r2SCAN+U predicts that Ba2ZrMoO6 [I4/mmm] has an average on-site force constant of Ba of 99 N/m, an average on-site force constant of Zr of 347 N/m, an average on-site force constant of Mo of 419 N/m and an average on-site force constant of O of 165 N/m. r2SCAN gives tetragonal ordered BeTe$_{0.5}$S$_{0.5}$ [I$\bar{4}$2d] an average on-site force constant of Be of 119 N/m, an average on-site force constant of Te of 166 N/m and an average on-site force constant of S of 166 N/m. r2SCAN+rVV10 predicts that MgCd3Se4 [P-43m] has an average on-site force constant of Mg of 97 N/m, an average on-site force constant of Cd of 90 N/m and an average on-site force constant of Se of 117 N/m. r2SCAN gives tetragonal CrO$_{6}$PtSn [P4$_{2}$nm] an average on-site force constant of Pt of 681 N/m, an average on-site force constant of Cr of 358 N/m, an average on-site force constant of Sn of 389 N/m and an average on-site force constant of O of 251 N/m. r2SCAN gives Hg2P3Cl [C2/c] an average on-site force constant of Hg of 92 N/m, an average on-site force constant of P of 204 N/m and an average on-site force constant of Cl of 30 N/m. r2SCAN gives kyanite-type Al2GeO5 [P-1] an average on-site force constant of Al of 330 N/m, an average on-site force constant of Ge of 602 N/m and an average on-site force constant of O of 308 N/m. r2SCAN+rVV10 predicts that monoclinic Mn(C$_{4}$H$_{4}$N$_{2}$)$_{2}$(SeCN)$_{2}$ [C2/m] has an average on-site force constant of Mn of 121 N/m, an average on-site force constant of C of 795 N/m, an average on-site force constant of N of 611 N/m, an average on-site force constant of H of 232 N/m and an average on-site force constant of Se of 166 N/m. r2SCAN+U predicts that tetragonal CrInMgO$_{4}$ [P4$_{1}$22] has an average on-site force constant of Mg of 173 N/m, an average on-site force constant of In of 300 N/m, an average on-site force constant of Cr of 363 N/m and an average on-site force constant of O of 210 N/m.